Computed values

## MnFeNb4O12 (space group P21)
r²SCAN+U results
zz component of the Mn electric-field-gradient tensor in its principal axis system: 0.92 ×10²¹ V/m²
EFG asymmetry (Mn): 0.83
magnitude of e²qQ/h at the Mn site: 7.33 MHz
highest Mn NQR frequency: 1.99 MHz
zz component of the Fe electric-field-gradient tensor in its principal axis system: 19.4 ×10²¹ V/m²
EFG asymmetry (Fe): 0.21

## La4SnBiN (space group Cmcm)
r²SCAN+rVV10 results
zz component of the N electric-field-gradient tensor in its principal axis system: 2.71 ×10²¹ V/m²
EFG asymmetry (N): 0.08
magnitude of e²qQ/h at the N site: 1.34 MHz
highest N NQR frequency: 1.03 MHz

## Mg3Ni2AuIn3 (space group P-62m)
r²SCAN results
zz component of the Mg electric-field-gradient tensor in its principal axis system: -1.14 ×10²¹ V/m²
EFG asymmetry (Mg): 0.39
magnitude of e²qQ/h at the Mg site: 5.48 MHz
highest Mg NQR frequency: 1.60 MHz
zz component of the Ni electric-field-gradient tensor in its principal axis system: 1.67 ×10²¹ V/m²
EFG asymmetry (Ni): 0.00

## V4Ru5Ga (space group P4/mmm)
r²SCAN results
zz component of the Ga electric-field-gradient tensor in its principal axis system: -3.18 ×10²¹ V/m²
EFG asymmetry (Ga): 0.00
magnitude of e²qQ/h at the Ga site: 13.2 MHz
highest Ga NQR frequency: 6.58 MHz

## Zr4CrZn3 (space group P4/mmm)
r²SCAN results
zz component of the Cr electric-field-gradient tensor in its principal axis system: 0.66 ×10²¹ V/m²
EFG asymmetry (Cr): 0.00
magnitude of e²qQ/h at the Cr site: 2.39 MHz
highest Cr NQR frequency: 1.20 MHz

## BaCa2YAu4 (space group R-3m)
r²SCAN results
zz component of the Ba electric-field-gradient tensor in its principal axis system: -0.07 ×10²¹ V/m²
EFG asymmetry (Ba): 0.00
magnitude of e²qQ/h at the Ba site: 0.395 MHz
highest Ba NQR frequency: 0.198 MHz
zz component of the Ca electric-field-gradient tensor in its principal axis system: 2.00 ×10²¹ V/m²
EFG asymmetry (Ca): 0.00

## Rb4SrU3O12 (space group Im-3m)
r²SCAN results
zz component of the Rb electric-field-gradient tensor in its principal axis system: 3.11 ×10²¹ V/m²
EFG asymmetry (Rb): 0.00
magnitude of e²qQ/h at the Rb site: 10.0 MHz
highest Rb NQR frequency: 5.02 MHz
zz component of the Sr electric-field-gradient tensor in its principal axis system: 0.00 ×10²¹ V/m²
zz component of the U electric-field-gradient tensor in its principal axis system: 36.1 ×10²¹ V/m²

## Nb2W2Mo3 (space group C2/m)
r²SCAN results
zz component of the Nb electric-field-gradient tensor in its principal axis system: 2.23 ×10²¹ V/m²
EFG asymmetry (Nb): 0.53
magnitude of e²qQ/h at the Nb site: 17.3 MHz
highest Nb NQR frequency: 2.81 MHz
zz component of the W electric-field-gradient tensor in its principal axis system: -2.61 ×10²¹ V/m²
EFG asymmetry (W): 0.28

## LiSrSnN (space group I4mm)
r²SCAN results
zz component of the Li electric-field-gradient tensor in its principal axis system: -0.30 ×10²¹ V/m²
EFG asymmetry (Li): 0.00
magnitude of e²qQ/h at the Li site: 0.295 MHz
highest Li NQR frequency: 0.147 MHz
zz component of the Sr electric-field-gradient tensor in its principal axis system: 13.1 ×10²¹ V/m²
EFG asymmetry (Sr): 0.00

## NaCdAuTe2 (space group Pccm)
r²SCAN+rVV10 results
zz component of the Na electric-field-gradient tensor in its principal axis system: 0.28 ×10²¹ V/m²
EFG asymmetry (Na): 0.45
magnitude of e²qQ/h at the Na site: 0.713 MHz
highest Na NQR frequency: 0.368 MHz
zz component of the Cd electric-field-gradient tensor in its principal axis system: -4.32 ×10²¹ V/m²
EFG asymmetry (Cd): 0.35

## BaPtP2O7 (space group Pnma)
r²SCAN results
zz component of the Ba electric-field-gradient tensor in its principal axis system: -9.09 ×10²¹ V/m²
EFG asymmetry (Ba): 0.14
magnitude of e²qQ/h at the Ba site: 51.8 MHz
highest Ba NQR frequency: 26.0 MHz

## HoZnIn (space group P63/mmc)
r²SCAN results
zz component of the Zn electric-field-gradient tensor in its principal axis system: 5.33 ×10²¹ V/m²
EFG asymmetry (Zn): 0.00
magnitude of e²qQ/h at the Zn site: 15.7 MHz
highest Zn NQR frequency: 4.71 MHz
zz component of the In electric-field-gradient tensor in its principal axis system: 8.21 ×10²¹ V/m²
EFG asymmetry (In): 0.00

## MgMnPd6 (space group P4/mmm)
r²SCAN results
zz component of the Mg electric-field-gradient tensor in its principal axis system: 0.01 ×10²¹ V/m²
zz component of the Mn electric-field-gradient tensor in its principal axis system: -0.22 ×10²¹ V/m²
EFG asymmetry (Mn): 0.00
magnitude of e²qQ/h at the Mn site: 1.74 MHz
highest Mn NQR frequency: 0.523 MHz

## Hf3Ir2Sn3 (space group P-62m)
r²SCAN results
zz component of the Sn electric-field-gradient tensor in its principal axis system: -10.8 ×10²¹ V/m²
EFG asymmetry (Sn): 0.01

## SrYSb (space group I4/mmm)
r²SCAN+rVV10 results
zz component of the Sr electric-field-gradient tensor in its principal axis system: -3.15 ×10²¹ V/m²
EFG asymmetry (Sr): 0.00
magnitude of e²qQ/h at the Sr site: 23.3 MHz
highest Sr NQR frequency: 3.88 MHz
zz component of the Y electric-field-gradient tensor in its principal axis system: -5.14 ×10²¹ V/m²
EFG asymmetry (Y): 0.55

## C4H8I2N4Zn (space group P21/c)
r²SCAN+rVV10 results
zz component of the Zn electric-field-gradient tensor in its principal axis system: 1.12 ×10²¹ V/m²
EFG asymmetry (Zn): 0.64
magnitude of e²qQ/h at the Zn site: 3.30 MHz
highest Zn NQR frequency: 0.926 MHz